Cd3BeS4 [I-42m], holes
functional: HSE06+SOC
highest power factor over relaxation time (300 K): 17 ×10¹⁰ W/(m K² s)
highest power factor over relaxation time (600 K): 51 ×10¹⁰ W/(m K² s)
highest power factor over relaxation time (900 K): 78 ×10¹⁰ W/(m K² s)

O₃PtSr₂ [Immm, No. 71], n-type conduction
functional: r2SCAN+SOC
remark: The undoped crystal's own electrons and holes change the coefficient by 10 μV/K or more up to 10¹⁸ per cm³ at 600 K and up to 10¹⁹ at 900 K, and the second set's often at heavier doping and lower temperature too. Those values hang on the gap, and on giving electrons and holes the same relaxation time. r2SCAN usually makes a gap too narrow. HSE06 gives these bands a gap of 1.98 eV
highest power factor over relaxation time (300 K): 37 ×10¹⁰ W/(m K² s)
highest power factor over relaxation time (600 K): 67 ×10¹⁰ W/(m K² s)
highest power factor over relaxation time (900 K): 93 ×10¹⁰ W/(m K² s)

AlCuSeTe [Cc, No. 9], hole-type charge carriers
functional: r2SCAN+SOC
highest power factor over relaxation time (300 K): 9.3 ×10¹⁰ W/(m K² s)
highest power factor over relaxation time (600 K): 30 ×10¹⁰ W/(m K² s)
highest power factor over relaxation time (900 K): 49 ×10¹⁰ W/(m K² s)

ordered ZnGeAs₁.₅P₀.₅ [C2, No. 5], n-type conduction
functional: r2SCAN+SOC
remark: The undoped crystal's own electrons and holes change the coefficient by 10 μV/K or more up to 10¹⁸ per cm³ at 900 K, and the second set's often at heavier doping and lower temperature too. Those values hang on the gap, and on giving electrons and holes the same relaxation time. r2SCAN usually makes a gap too narrow. HSE06 gives these bands a gap of 1.30 eV
highest power factor over relaxation time (300 K): 15 ×10¹⁰ W/(m K² s)
highest power factor over relaxation time (600 K): 50 ×10¹⁰ W/(m K² s)
highest power factor over relaxation time (900 K): 92 ×10¹⁰ W/(m K² s)

BCoW [Pnma, No. 62], hole-type charge carriers
functional: HSE06+SOC
highest power factor over relaxation time (900 K): 0.10 ×10¹⁰ W/(m K² s)

CdLi₂O₄Si [Pmn2₁, No. 31], hole-type charge carriers
functional: r2SCAN+SOC
highest power factor over relaxation time (300 K): 24 ×10¹⁰ W/(m K² s)
highest power factor over relaxation time (600 K): 36 ×10¹⁰ W/(m K² s)
highest power factor over relaxation time (900 K): 36 ×10¹⁰ W/(m K² s)

ordered Ba₃As₀.₅P₁.₅ [R3, No. 146], hole-type charge carriers
functional: r2SCAN+SOC
remark: The undoped crystal's own electrons and holes change the coefficient by 10 μV/K or more up to 10¹⁸ per cm³ at 900 K, and the second set's often at heavier doping and lower temperature too. Those values hang on the gap, and on giving electrons and holes the same relaxation time. r2SCAN usually makes a gap too narrow. HSE06 gives these bands a gap of 1.43 eV
highest power factor over relaxation time (300 K): 17 ×10¹⁰ W/(m K² s)
highest power factor over relaxation time (600 K): 24 ×10¹⁰ W/(m K² s)
highest power factor over relaxation time (900 K): 27 ×10¹⁰ W/(m K² s)

As₄Se₈Si [F4̄3m, No. 216], n-type conduction
functional: r2SCAN+SOC
remark: The undoped crystal's own electrons and holes change the coefficient by 10 μV/K or more up to 10¹⁹ per cm³ at 900 K, and the second set's often at heavier doping and lower temperature too. Those values hang on the gap, and on giving electrons and holes the same relaxation time. r2SCAN usually makes a gap too narrow. HSE06 gives these bands a gap of 0.98 eV
highest power factor over relaxation time (300 K): 7.8 ×10¹⁰ W/(m K² s)
highest power factor over relaxation time (600 K): 21 ×10¹⁰ W/(m K² s)
highest power factor over relaxation time (900 K): 35 ×10¹⁰ W/(m K² s)

AgBaLaS₂Se [Cmcm, No. 63], hole-type charge carriers
functional: r2SCAN+SOC
highest power factor over relaxation time (with a coefficient of at least 100 microvolt per K, 300 K): 7.2 ×10¹⁰ W/(m K² s)

Cu₂InO₄Y [P3̄m1, No. 164], n-type conduction
functional: r2SCAN+SOC
remark: The undoped crystal's own electrons and holes change the coefficient by 10 μV/K or more up to 10¹⁸ per cm³ at 900 K, and the second set's often at heavier doping and lower temperature too. Those values hang on the gap, and on giving electrons and holes the same relaxation time. r2SCAN usually makes a gap too narrow. HSE06 gives these bands a gap of 1.89 eV
highest power factor over relaxation time (300 K): 3.8 ×10¹⁰ W/(m K² s)
highest power factor over relaxation time (600 K): 9.1 ×10¹⁰ W/(m K² s)
highest power factor over relaxation time (900 K): 14 ×10¹⁰ W/(m K² s)

Nb₂O₇Sr₂ [Cmcm, No. 63], n-type conduction
functional: r2SCAN+SOC
highest power factor over relaxation time (with a coefficient of at least 100 microvolt per K, 600 K): 9.1 ×10¹⁰ W/(m K² s)

chalcopyrite AgGaSe₂ [I4̄2d, No. 122], n-type conduction
functional: r2SCAN+SOC
highest power factor over relaxation time (300 K): 1.2 ×10¹⁰ W/(m K² s)
highest power factor over relaxation time (600 K): 3.4 ×10¹⁰ W/(m K² s)
highest power factor over relaxation time (900 K): 6.1 ×10¹⁰ W/(m K² s)